Calculated properties

tantalum hemicarbide on silicon(110) by r²SCAN with HSE06 band edges (remark: this method failed its lab check) -> Φ$_{Bn}$ 0.36 eV, Φ$_{Bp}$ 0.76 eV
HfRu(110)/tantalum pentoxide (110) by r²SCAN+rVV10 with HSE06 band edges (remark: this method failed a lab check: a barrier's change between two metals on one substrate) -> Φ$_{Bn}$ 0.652 eV, Φ$_{Bp}$ 4.03 eV
Ti$_{2}$AlN(0001)/ruthenium diphosphide (001) by r²SCAN+rVV10 with HSE06 band edges (remark: this method failed a lab check: a barrier's change between two metals on one substrate) -> Φ$_{Bn}$ 0.55 eV, Φ$_{Bp}$ 0.50 eV
VTc(111)/Ca$_{2}$PI(0001) by r²SCAN+rVV10 with HSE06 band edges (remark: this method failed a lab check: a barrier's change between two metals on one substrate) -> Φ$_{Bn}$ 1.32 eV, Φ$_{Bp}$ 1.00 eV
tungsten(111)/platinum diselenide monolayer by r²SCAN+rVV10 with HSE06 band edges (remark: the sheet didn't stay whole; this method failed a lab check: a barrier's change between two contacts, against spectra) -> Φ$_{Bn}$ 1.57 eV, Φ$_{Bp}$ 0.173 eV
Pd$_{4}$Se(100)/strontium fluoride (110) by r²SCAN+rVV10 with HSE06 band edges (remark: this method failed a lab check: a barrier's change between two metals on one substrate) -> Φ$_{Bn}$ 3.76 eV, Φ$_{Bp}$ 5.31 eV
Cr$_{3}$Ge on germanium(110) by r²SCAN with HSE06 band edges -> Φ$_{Bn}$ 0.530 eV, Φ$_{Bp}$ 0.123 eV
titanium nitride on O-terminated diamond(110) by r²SCAN with HSE06 band edges (remark: this method failed its lab check) -> Φ$_{Bn}$ 3.36 eV, Φ$_{Bp}$ 1.94 eV